First-principles data

## CrPSe₄ in C2/m
r2SCAN+rVV10 results
stiffness coefficient c46: 0.5 GPa

## C₂₂H₁₄N₂ in P1̄
r2SCAN+rVV10 results
stiffness coefficient c11: 25.6 GPa
stiffness coefficient c12: 7.7 GPa
stiffness coefficient c13: 22.5 GPa
stiffness coefficient c22: 11.8 GPa
stiffness coefficient c23: 2.9 GPa
stiffness coefficient c33: 41.9 GPa

## RhAgF₄ in C2/c
r2SCAN results
stiffness coefficient c46: -5.5 GPa

## Sc₄AsS₄ in I4/m
r2SCAN results
stiffness coefficient c16: -18.2 GPa

## Ga₆Cu₃Co in P3m1
r2SCAN results
stiffness coefficient c11: 189 GPa
stiffness coefficient c12: 92.3 GPa
stiffness coefficient c13: 53.5 GPa
stiffness coefficient c33: 278 GPa
stiffness coefficient c44: 52.3 GPa
stiffness coefficient c14: 9.2 GPa

## Zr₂HfSe₄ in C2/m
r2SCAN results
stiffness coefficient c46: 15.5 GPa

## HfNi₂Ge in Cmcm
r2SCAN results
stiffness coefficient c44: 80.0 GPa
stiffness coefficient c55: 103 GPa
stiffness coefficient c66: 78.6 GPa

## ZnMg₂TeO₆ in R3
r2SCAN results
stiffness coefficient c15: 6.5 GPa

## Pd5Ag2Sn in I4/mmm
r2SCAN results
stiffness coefficient c11: 203 GPa
stiffness coefficient c12: 105 GPa
stiffness coefficient c13: 139 GPa
stiffness coefficient c33: 182 GPa
stiffness coefficient c44: 81.2 GPa
stiffness coefficient c66: 47.0 GPa

## HgAs₂ in C2/m
r2SCAN+rVV10 results
stiffness coefficient c44: 17.1 GPa
stiffness coefficient c55: 30.0 GPa
stiffness coefficient c66: 15.4 GPa
stiffness coefficient c15: 18.0 GPa
stiffness coefficient c25: -9.0 GPa
stiffness coefficient c35: 29.8 GPa

## RhFeCaP₂ in I4̄m2
r2SCAN results
stiffness coefficient c11: 225 GPa
stiffness coefficient c12: 55.0 GPa
stiffness coefficient c13: 50.2 GPa
stiffness coefficient c33: 119 GPa
stiffness coefficient c44: 75.5 GPa
stiffness coefficient c66: 49.1 GPa

## Sr2Au2Al in C2/m
r2SCAN results
stiffness coefficient c46: 3.7 GPa

## Al₂AuMn in P4/mmm
r2SCAN results
stiffness coefficient c11: 201 GPa
stiffness coefficient c12: 84.1 GPa
stiffness coefficient c13: 88.9 GPa
stiffness coefficient c33: 160 GPa
stiffness coefficient c44: 70.6 GPa
stiffness coefficient c66: 69.9 GPa

## RhNiTi₄ in P4/mmm
r2SCAN results
stiffness coefficient c11: 280 GPa
stiffness coefficient c12: 103 GPa
stiffness coefficient c13: 120 GPa
stiffness coefficient c33: 218 GPa
stiffness coefficient c44: 85.1 GPa
stiffness coefficient c66: 65.6 GPa

## ZnCoZrSc in P4mm
r2SCAN results
stiffness coefficient c11: 166 GPa
stiffness coefficient c12: 71.2 GPa
stiffness coefficient c13: 74.6 GPa
stiffness coefficient c33: 154 GPa
stiffness coefficient c44: 66.6 GPa
stiffness coefficient c66: 67.2 GPa

## Hf₄CN in Imma
r2SCAN results
stiffness coefficient c11: 286 GPa
stiffness coefficient c12: 53.9 GPa
stiffness coefficient c13: 152 GPa
stiffness coefficient c22: 275 GPa
stiffness coefficient c23: 162 GPa
stiffness coefficient c33: 173 GPa

## ZnSr₂O₃ in C2/c
r2SCAN results
stiffness coefficient c46: -4.8 GPa

## BaMnV2O8 in C2/m
r2SCAN+U results
stiffness coefficient c46: -6.5 GPa

## AgMoZr₂ in P4/mmm
r2SCAN results
stiffness coefficient c11: 210 GPa
stiffness coefficient c12: 103 GPa
stiffness coefficient c13: 97.0 GPa
stiffness coefficient c33: 140 GPa
stiffness coefficient c44: 30.3 GPa
stiffness coefficient c66: 25.4 GPa

## V3Ru2Ga2 in R-3m
r2SCAN results
stiffness coefficient c11: 351 GPa
stiffness coefficient c12: 128 GPa
stiffness coefficient c13: 104 GPa
stiffness coefficient c33: 377 GPa
stiffness coefficient c44: 90.2 GPa
stiffness coefficient c14: 27.2 GPa

## Sn₂Pd₂TaSc in Pmn2₁
r2SCAN results
stiffness coefficient c44: 68.8 GPa
stiffness coefficient c55: 68.8 GPa
stiffness coefficient c66: 46.5 GPa

## C₁₃H₁₁N₃O in P1̄
r2SCAN+rVV10 results
stiffness coefficient c11: 22.7 GPa
stiffness coefficient c12: 10.8 GPa
stiffness coefficient c13: 8.2 GPa
stiffness coefficient c22: 17.5 GPa
stiffness coefficient c23: 11.9 GPa
stiffness coefficient c33: 34.8 GPa

## CuHoPbSe₃ in Pnma
r2SCAN results
stiffness coefficient c44: 33.1 GPa
stiffness coefficient c55: 15.2 GPa
stiffness coefficient c66: 26.1 GPa

## SnGa₂Sr₈ in C2/m
r2SCAN results
stiffness coefficient c11: 32.5 GPa
stiffness coefficient c12: 11.9 GPa
stiffness coefficient c13: 10.6 GPa
stiffness coefficient c22: 42.7 GPa
stiffness coefficient c23: 14.7 GPa
stiffness coefficient c33: 38.0 GPa

## RhMgY₂ in P4/mmm
r2SCAN results
stiffness coefficient c11: 108 GPa
stiffness coefficient c12: 51.7 GPa
stiffness coefficient c13: 49.8 GPa
stiffness coefficient c33: 53.9 GPa
stiffness coefficient c44: 31.3 GPa
stiffness coefficient c66: 23.3 GPa

## Ag₂ScY₃ in P4/mmm
r2SCAN results
stiffness coefficient c11: 98.1 GPa
stiffness coefficient c12: 38.6 GPa
stiffness coefficient c13: 44.4 GPa
stiffness coefficient c33: 92.3 GPa
stiffness coefficient c44: 37.3 GPa
stiffness coefficient c66: 30.7 GPa

## Ni₂HoSi₂ in I4/mmm
r2SCAN results
stiffness coefficient c11: 255 GPa
stiffness coefficient c12: 76.9 GPa
stiffness coefficient c13: 110 GPa
stiffness coefficient c33: 245 GPa
stiffness coefficient c44: 91.5 GPa
stiffness coefficient c66: 60.6 GPa

## NH₄H₂PO₃ in P2₁/c
r2SCAN+rVV10 results
stiffness coefficient c46: -3.9 GPa

## AlFe₂MnC in C2/m
r2SCAN results
stiffness coefficient c11: 270 GPa
stiffness coefficient c12: 112 GPa
stiffness coefficient c13: 45.6 GPa
stiffness coefficient c22: 326 GPa
stiffness coefficient c23: 48.4 GPa
stiffness coefficient c33: 319 GPa

## Ag2HfF7 in C2/c
r2SCAN results
stiffness coefficient c46: 4.0 GPa

## AlZn₂Pt₂RhZr₃ in Amm2
r2SCAN results
stiffness coefficient c11: 163 GPa
stiffness coefficient c12: 144 GPa
stiffness coefficient c13: 146 GPa
stiffness coefficient c22: 234 GPa
stiffness coefficient c23: 122 GPa
stiffness coefficient c33: 228 GPa

## Y3Mg3Pt2Au in P-62m
r2SCAN results
stiffness coefficient c11: 111 GPa
stiffness coefficient c12: 70.2 GPa
stiffness coefficient c13: 77.7 GPa
stiffness coefficient c33: 105 GPa
stiffness coefficient c44: 31.9 GPa